Computed values

At the r2SCAN level, Pd5AgAl6 in P2/m, monoclinic shows a modulus of rigidity (G) of 53.9 GPa, a Young's modulus E of 145 GPa, a Poisson's ratio of 0.35, a mass density of 7.66 g/cm^3, a hydrostatic bulk modulus of 160 GPa and a Ranganathan–Ostoja-Starzewski anisotropy index of 2.0. At the r2SCAN+rVV10 level, BaSrPtAl in R3m shows a net spin moment of 0.17 μ_B/atom. At the r2SCAN level, Ba3Sc(CO3)F7 in Cmcm, orthorhombic shows an enthalpy of formation of -3.66 eV per atom. According to r2SCAN with HSE06 band edges, Mg vacancy in MgMoN2 in P63/mmc has a charge-state transition level (-/0) referenced to the VBM of 0.03 eV, a charge-state transition level (-/0) under the CBM of 1.22 eV, a charge-state transition level (2-/-) referenced to the VBM of 0.10 eV and a charge-state transition level (2-/-) under the CBM of 1.14 eV. At the r2SCAN+U level, Sr3Cr2HfO9 in C2, monoclinic shows a number of 3d electrons per chromium atom in filled states of 3.9, a centre of gravity of the occupied Cr 3d states with respect to the top of the valence band of -3.28 eV, a number of 5d electrons per hafnium atom in filled states of 1.9, a centre of gravity of the occupied Hf 5d states with respect to the top of the valence band of -3.72 eV, a number of 2p electrons per oxygen atom in filled states of 5.1 and a centre of gravity of the occupied O 2p states with respect to the top of the valence band of -2.76 eV. At the r2SCAN+rVV10 and HSE06 level, EuCl2 in Pnma shows a high-frequency dielectric constant of 3.44, an ε_ionic of 6.85, a refractive index of 1.85, a linear birefringence of 0.010, a below-gap reflectance of 0.090 and an α_el of 7.87 Å³ per formula unit. At the MACE-MPA-0 (machine-learned potential) level, NbIr in Pmma shows an enthalpy of formation of -0.51 eV per atom. At the HSE06 with independent particles, at 1550 nm level, 2H-MoSe2 in P63/mmc, hexagonal (wavelength: 1550) shows a sub-direct-gap refractive index at 1550 nm calculated with the HSE06 hybrid functional of 3.54 and a refractive-index anisotropy Δn at 1550 nm from the HSE06 electronic structure (when below the direct energy gap) of 0.825. At the r2SCAN level, K2SrRu2O7 in I4/mmm, tetragonal shows a mass density of 4.95 g/cm^3, an E_hull (compound itself excluded from the hull) of -11 meV atom⁻¹ and an atomization energy per atom of 4.74 eV per atom. According to r2SCAN, Zr6PdN in P-1, triclinic has an abs. cross section per particle volume (small sphere in water, 400–700 nm) of 15 μm²/μm³ and an abs. cross section per particle volume (small sphere in water, 700–1350 nm) of 5.0 μm²/μm³. According to r2SCAN+rVV10, MgScGaCl6 in P-31c, trigonal has a mean atoms-in-molecules (AIM) charge on Mg of 1.74 e, a mean atoms-in-molecules (AIM) charge on Sc of 2.02 e, a mean atoms-in-molecules (AIM) charge on Ga of 0.80 e and a mean atoms-in-molecules (AIM) charge on Cl of -0.76 e. Experimentally, Bi2Se3 (tetradymite, R-3m) has a band gap of 0.27 eV (298 K). According to r2SCAN+D3(BJ), Bi2Se3 in C2/m has a calculated E_gap of 0.64 eV.